Calculated properties

compound; space group; theory; remark; net magnetic moment [μB per formula unit]
K2MgB4N4H20; I41/a; r2SCAN meta-GGA; -; 0.00
cubic VCu3; Pm-3m, cubic; r2SCAN+SOC; another spin order may be lower; 3.31
tetragonal SrCa2MgRh; P4/mmm, tetragonal; r2SCAN meta-GGA; -; 0.63
orthorhombic Bi2TeO6; Cmce, orthorhombic; HSE06+D3; -; 0.00